Simulation summary

Q: What does r2SCAN give for Ba3MgPtO6 in R-3c (calculated at 600 K)?
A: The a-axis lattice thermal conductivity of a single 100 nm grain is 1.8 W m⁻¹ K⁻¹, the κL along b in a single 100 nm grain is 1.8 W m⁻¹ K⁻¹ and the phonon thermal conductivity in the c direction inside one 100 nm grain is 2.9 W m⁻¹ K⁻¹.

Q: What does r2SCAN give for ZnBeSe2 in Pmn21 (calculated at 600 K)?
A: The a-axis lattice thermal conductivity of a single 100 nm grain is 5.8 W m⁻¹ K⁻¹, the κL along b in a single 100 nm grain is 3.9 W m⁻¹ K⁻¹ and the phonon thermal conductivity in the c direction inside one 100 nm grain is 4.3 W m⁻¹ K⁻¹.